First-principles data

formula	symmetry	case	method	remark	result
CuPmCaSe3	P21/m	-	r2SCAN+rVV10	4f levels left out	E_hull 41 meV per atom; mass per unit volume 5.47 g/cc
orthorhombic AgCu2PS4 (010) grown on tetragonal CuGaS2 (101)	-	-	r2SCAN+rVV10 with HSE06 band edges	-	VBO (AgCu2PS4 − CuGaS2) -0.231 eV; CBO (AgCu2PS4 − CuGaS2) 0.0790 eV
Ag6ReCl12	R-3	-	r2SCAN+rVV10	-	abs(m_spin) on Re (SOC) 1.31 Bohr magnetons; total spin moment M_spin with spin–orbit coupling (SOC) 1.02 μB per formula unit
Al5Rh3La2	Ibam	-	DFT-r2SCAN	-	abs. cross section per particle volume (small sphere in water, 400–700 nm) 17 μm²/μm³; abs. cross section per particle volume (small sphere in water, 700–1350 nm) 6.0 μm²/μm³
Si3C	P-3m1	+1% uniaxial strain along [11-20]	CHGNet 0.3.0 (machine-learned potential)	doubtful: it relaxed to a cell whose proportions differ from the given one's by over 8%	lowest zone-center optical phonon frequency (negative if imaginary) 30.12 cm-1
Ga3IrY3Ge2	P-62m	193Ir Mössbauer spectrum	DFT-r2SCAN	-	chemical isomer shift of Ir relative to iridium metal 0.35 mm/s
Au (111) on a Hf-terminated SrHfO3 (101) substrate	-	-	r2SCAN+rVV10	-	interfacial distance 2.31 Å
In12Mn	Im-3	at 2 GPa	DFT-PBEsol	-	power reflection coefficient at 589 nm 82.82 %; n at 589 nm 1.984; extinction coefficient κ (λ = 589 nm) 6.108; n at 193 nm 0.202; extinction coefficient κ (λ = 193 nm) 1.936
L12 Ir3Pa	-	-	DFT-r2SCAN	-	calculated band gap 0.0 eV
In6AgSr	P4/mmm	-	DFT-r2SCAN	-	plasma frequency 4.76 eV; square root of the mean-square Fermi velocity 9.29 ×10⁵ m/s; ρλ 21.2 ×10⁻¹⁶ Ω m²; minimum plasma energy ħω_p 3.69 eV; maximum plasma frequency 5.21 eV; ρλ product along the best axis 18.3 ×10⁻¹⁶ Ω m²
BaFr2Cl4	I4/mmm	-	DFT-r2SCAN	-	ΔHf -2.5 eV atom⁻¹
BaB2S4	R-3c	-	r2SCAN+rVV10	-	effective hole mass parallel to the ab plane 1.1 m_0
InLiF3	-	thin (001)-oriented layer, about 13 Å thick (on the ordered crystal's own axes)	DFT-PBEsol	-	work function φ 5.4 eV
LiPdCl4	P-1	-	r2SCAN+rVV10	-	C45 -0.7 GPa; C46 -0.2 GPa; C56 0.4 GPa
C2H5AgN2O5	P21	-	DFT-HSE06	-	calculated band gap 4.1 eV
BaSi7N10	Pc	at 600 K	DFT-r2SCAN	-	lattice thermal conductivity 4.1 W/m·K; lattice contribution to thermal conductivity in the isotopically pure limit 4.1 W/m·K; phonon thermal conductivity κph in grains of size 100 nm 3.6 W/m·K; lattice contribution to the thermal diffusivity 1.4 mm²/s; heat capacity at constant volume (Cv) 2.90 MJ/(m³ K); heat-capacity-weighted mean anharmonic linewidth relative to frequency (%) 1.3
film of tetragonal W5Si3 (101) on orthorhombic BiVO4 (010)	-	-	r2SCAN+rVV10	-	d_min (film–substrate) 1.99 Å; dipole potential step across the interface -0.29 eV
HfSiO4	I41/amd	F on O's site next to a vacancy of Si	DFT-HSE06	the host may rearrange around F_O–v_Si(+2); a lower state of F_O–v_Si(+2) may be missing; F_O–v_Si can rearrange into a lower defect; v_Si(+2) can rearrange into a lower defect; the host may rearrange around v_Si(+2); v_Si can rearrange into a lower defect	association energy (Fermi energy at the valence band edge, positive means attraction) 2.93 eV
Heusler HfNi2Al	Fm-3m	neutral Al-on-Ni antisite, 32-atom cell, from the pure elements	rMS-RPBEl	doubtful: it includes the strain energy of another functional's geometry	E_form 1.1 eV
Sc3InGa2N6	P3m1	-	HISS	-	calculated minimum vertical band gap 2.679 eV
BaNiP2O8	P-3	-	r2SCAN+U	-	E_hull 119 meV per atom; mass per unit volume 4.35 g/cc
LaI2F	R3m	-	r2SCAN+rVV10	-	conduction-band effective mass parallel to the ab plane 1.6 m_0; c-axis electron effective mass 2.7 m_0
FeScSi	Pnma	-	DFT-r2SCAN	-	slope of ω(P) for the highest-energy phonon 4.7 cm-1/GPa; mode Grüneisen parameter of the highest-frequency phonon 1.37; minimum Grüneisen coefficient of vibrational modes with wavenumbers of at least 50 cm-1 0.9; B 111 GPa
Ca4Pt	Pm-3m	-	DFT-r2SCAN	-	volume 36 A^3/atom